DFT results

Task: estimate the r2SCAN+rVV10 result for Fe2Ca3O5Br2 in I4mm, #107.
Answer: computed E_g 1.34 eV

Task: estimate the DFT-r2SCAN result for BeRh2Ti in Fm-3m, #225.
Answer: magnetization M 0.00 Bohr magnetons per atom